r²SCAN predicts that Np₂Co₂In (P4/mbm) has a volume of 19 Å³/atom. r²SCAN predicts that Nd₄Cu₃Sb₈ (P-42m) has a volume of 25 Å³/atom. r²SCAN+D3(BJ) predicts that SnTi₃S₈ (R-3m) has a volume of 21 Å³/atom. PET-MAD-S 1.6 (machine-learned potential) predicts that Ba₃Sc₄O₉ (R-3) has a volume of 14 Å³/atom. r²SCAN+rVV10 gives Ru₂Ag₃As₅ (Cmc2₁) a volume of 18 Å³/atom. SevenNet-0 (machine-learned potential) gives Ca₃AsIBr₂ (P4/mmm) a volume of 32 Å³/atom. r²SCAN+rVV10 predicts that Gd₂IrO₅ (P2₁/c) has a volume of 12 Å³/atom. SevenNet-0 (machine-learned potential) gives Ba3LaIn4 (P4/mmm) (remark: doubtful: it relaxed to a cell whose proportions differ from the given one's by over 8%) a volume of 37 Å³/atom.